[HSE06+D3] TeAsCl (P6_3mc), uniaxially strained by +2.4% along [1-100], zero transverse strain: mean distance to the closest neighbouring atom = 2.751 Å, shortest center-to-vertex distance in the Te coordination polyhedron = 2.743 Å, longest center-to-vertex distance in the Te coordination polyhedron = 2.761 Å
[r2SCAN with HSE06's shift] amorphous Ge43Sb20Sn6S31 (remark: a learned potential made the glass; this method failed a lab check: Tauc gap, between like materials): theoretical optical gap E_opt from Tauc extrapolation = 0.399 eV
[r²SCAN] Sc2AuGa (P4/mmm): interband part of Im ε(ω) at a photon energy of 0.5 eV = 19, interband part of Im ε(ω) at a photon energy of 0.75 eV = 17, interband part of Im ε(ω) at a photon energy of 1 eV = 24, interband part of Im ε(ω) at a photon energy of 1.25 eV = 19, interband part of Im ε(ω) at a photon energy of 1.5 eV = 15, interband part of Im ε(ω) at a photon energy of 2 eV = 13
[r²SCAN] AlTi5Sb2 (I4/mcm), (110) slab, 2 Ti termination above Sb: work function φ = 3.80 eV